{"formula": "Mg3SeS2", "sg": "P-3m1", "case": "temperature: 900, bands: hse06, carriers: holes, doping: 19", "xc": "r2SCAN's bands fitted to HSE06's (with spin-orbit coupling)", "electronic band gap used (HSE06 hybrid functional, spin-orbit effects included) [eV]": 2.81}
{"formula": "BeZnGe2As4", "sg": "I-42m", "xc": "DFT (r2SCAN)", "principal EFG component Vzz at the As site [×10²¹ V/m²]": -21.7, "ηQ(As)": 0.63, "magnitude of CQ(As) [MHz]": 164, "maximum arsenic nuclear quadrupole resonance (NQR) frequency [MHz]": 87.0}
{"formula": "Al7As3Sb4", "sg": "R3m", "xc": "DFT (PBEsol)", "calculated E_gap [eV]": 0.42}
{"formula": "KCa2BiCl8", "sg": "P2/m", "xc": "r2SCAN+rVV10 shifted to the HSE06 gap", "photon energy at which the direct absorption coefficient reaches 1 μm⁻¹ [eV]": 4.60, "calculated excess of the optical onset over the energy gap [eV]": 0.00, "photon energy at which the direct absorption coefficient reaches 10 μm⁻¹ [eV]": 4.86, "direct-transition absorption coefficient α(589 nm) [per μm]": 0.00, "η_max of an ideal 0.5 μm thick solar cell (direct transitions only) [%]": 0.0}
{"formula": "Mo3ReBe8", "sg": "P3m1", "xc": "DFT (r2SCAN)", "E_form [eV/atom]": -0.37}
{"formula": "WTe2", "sg": "R3m", "xc": "r2SCAN+rVV10", "per-axis rms displacement of W atoms from equilibrium at 0 K [Å]": 0.030, "per-axis rms displacement of Te atoms from equilibrium at 0 K [Å]": 0.034}
{"formula": "C14H22Cu3O16S2", "sg": "P-1", "xc": "r2SCAN+rVV10", "total magnetic moment per atom [Bohr magnetons per atom]": 0.00}
{"formula": "CaCu6As2", "sg": "P4/mmm", "xc": "DFT (r2SCAN)", "intraband plasma frequency [eV]": 5.20, "rms Fermi velocity ⟨v_F²⟩^(1/2) [×10⁵ m/s]": 7.17, "interconnect figure of merit ρλ [×10⁻¹⁶ Ω m²]": 14.1, "minimum unscreened plasma frequency [eV]": 4.96, "maximum plasma energy ħω_p [eV]": 5.32, "resistivity–mean free path product along the best axis [×10⁻¹⁶ Ω m²]": 13.6}
{"formula": "TlMnMoF6", "sg": "P-31c", "xc": "r2SCAN+U", "total magnetic moment per atom [Bohr magnetons per atom]": 0.89}
{"formula": "LaAu3In4", "sg": "P4/mmm", "xc": "DFT (r2SCAN)", "ωp (E ∥ a) [eV]": 6.1, "ωp (E ∥ c) [eV]": 3.8}
{"formula": "Rb3HgNp3S8", "sg": "C2/m", "xc": "r2SCAN+rVV10", "E_form [eV/atom]": -1.57}
{"formula": "K2Mn(SO4)2·2H2O(010) surface", "sg": "P-1", "case": "terminated by H over O, from the bulk band edges", "xc": "hybrid DFT (HSE06)", "VBM depth below vacuum [eV]": 6.71}
{"formula": "Co7Pt6(10-11) surface", "sg": "R-3m", "case": "12.1 Å thick", "xc": "MEAM (force field)", "surface formation energy [J m-2]": 0.42}
{"formula": "Sc4PdPt2Au", "sg": "R-3m", "xc": "DFT (r2SCAN)", "shortest Sc–Pt bond length [Å]": 2.79, "shortest Sc–Pd bond length [Å]": 2.84, "shortest Sc–Au bond length [Å]": 2.88}
{"formula": "RbMgZnF6", "sg": "Imma", "xc": "DFT (r2SCAN)", "average spin moment per Zn atom including induced moments [μB]": 1}
{"formula": "hexagonal La2O3", "sg": "P-3m1", "case": "Si on La's site next to Si on La's site", "xc": "DFT (r2SCAN)", "association energy for Si_La^{+1} + Si_La^{+1} -> (Si_La-Si_La)^{+2} (> 0 is attractive) [eV]": -0.06, "association energy for Si_La^{-1} + Si_La^{+1} -> (Si_La-Si_La)^{0} (> 0 is attractive) [eV]": 0.74}
{"formula": "LaSF", "sg": "Pnma", "xc": "r2SCAN shifted to the HSE06 gap", "index of refraction for a-polarized light (589 nm)": 2.17, "refractive index along the b axis at 589 nm": 2.09, "RI at 589 nm (along c)": 2.23, "observed": "LaSF (P4/nmm): refractive index 2.06 (at 589 nm, middle principal value); LaSF (tetragonal, PbFCl type, P4/nmm): refractive index 2.06 (least principal value, immersion)"}
{"formula": "Nd4V5Si4O22", "sg": "P-1", "xc": "r2SCAN+U shifted to the HSE06 gap", "remark": "4f levels left out", "calculated excess of the optical onset over the energy gap [eV]": 0.00, "photon energy at which the direct absorption coefficient reaches 10 μm⁻¹ [eV]": 1.31, "direct-transition absorption coefficient α(589 nm) [per μm]": 12, "η_max of an ideal 0.5 μm thick solar cell (direct transitions only) [%]": 32.1}
{"formula": "BaCaAuN", "sg": "Cmcm", "xc": "DFT (r2SCAN)", "∂Eg/∂p [meV/GPa]": 4.5, "calculated hydrostatic deformation potential of the gap (dE_g/dlnV) [eV]": -0.21, "calculated hydrostatic deformation potential of the lowest direct gap (dE/d ln V) [eV]": -0.28, "bulk modulus of elasticity [GPa]": 46.2}
{"formula": "Nd2SiO4Se", "sg": "Pbcm", "case": "temperature: 600 K", "xc": "DFT (r2SCAN)", "cubic anharmonic force as a percentage of the harmonic force at classical thermal displacements": 20, "four-phonon share of heat-carrying phonon scattering in per cent": 11, "wave-like tunneling share of κL in percent": 24}
{"formula": "ZrIrPdGa", "sg": "I-4m2", "xc": "DFT (r2SCAN)", "Bader volume averaged over Zr sites [Å3]": 12.2, "Bader volume averaged over Ir sites [Å3]": 21.2, "Bader volume averaged over Pd sites [Å3]": 17.1, "Bader volume averaged over Ga sites [Å3]": 13.4}
{"formula": "RuIrNi2Al4", "sg": "R-3m", "case": "neutral Al-on-Ir antisite defect, 32-atom supercell, referenced to the pure elements", "xc": "DFT (r2SCAN)", "defect formation energy [eV]": 2.40}
{"formula": "BaCu2Se2", "sg": "I4/mmm", "xc": "HSE06 + SOC", "Seebeck coefficient at zero doping and T = 600 K [uV/K]": -335, "Seebeck coefficient at zero doping and T = 900 K [uV/K]": -308}
{"formula": "C18H20CuN2O4", "sg": "P-1", "xc": "r2SCAN+rVV10", "E_form [eV/atom]": -0.17}
{"formula": "YbO", "sg": "Fm-3m", "xc": "DFT (r2SCAN)", "intraband plasma frequency [eV]": 1.24, "rms Fermi velocity ⟨v_F²⟩^(1/2) [×10⁵ m/s]": 1.30, "interconnect figure of merit ρλ [×10⁻¹⁶ Ω m²]": 56.6}
{"formula": "FeRhIr4", "sg": "Pmmm", "xc": "DFT (r2SCAN)", "principal EFG component Vzz at the Fe site [×10²¹ V/m²]": -1.15, "principal EFG component Vzz at the Rh site [×10²¹ V/m²]": 1.36, "ηQ(Rh)": 0.77}
{"formula": "CaMg14CoO16", "sg": "Pmmm", "xc": "r2SCAN+U", "shear modulus [GPa]": 123, "modulus of elasticity [GPa]": 294, "Poisson's ratio": 0.20, "D_calc [g/cc]": 3.74, "bulk modulus of elasticity [GPa]": 163, "universal anisotropy": 0.12}
{"formula": "Sr3Sc(BO3)3", "sg": "R-3", "xc": "DFT (r2SCAN)", "shear modulus [GPa]": 48.4, "modulus of elasticity [GPa]": 123, "Poisson's ratio": 0.27, "D_calc [g/cc]": 4.13, "bulk modulus of elasticity [GPa]": 86.9, "universal anisotropy": 0.39}
{"formula": "CrRh3S4", "sg": "P-43m", "xc": "DFT (r2SCAN)", "remark": "elastically unstable", "D_calc [g/cc]": 5.05}
{"formula": "LiMgAlH6", "sg": "P321", "case": "temperature: 600 K", "xc": "DFT (r2SCAN)", "lattice thermal conductivity along the a axis [W/(m·K)]": 4.6, "lattice thermal conductivity along the b axis [W/(m·K)]": 4.6, "lattice part of the thermal conductivity along c [W/(m·K)]": 5.3}
{"formula": "BiTeBr/WSe2 heterobilayer", "xc": "r2SCAN+rVV10", "remark": "unreliable, as it has next to no gap", "interlayer binding energy [meV/Å^2]": 12.7, "interlayer spacing [Å]": 3.49, "interface dipole energy [eV]": 0.0580}
{"formula": "InAl4P3As2", "sg": "I-4m2", "xc": "DFT (r2SCAN)", "a-axis lattice constant [Å]": 3.985, "unit cell dimension c [Å]": 28.24, "D_calc [g/cc]": 3.448, "mean nearest-neighbour (NN) spacing [Å]": 2.424}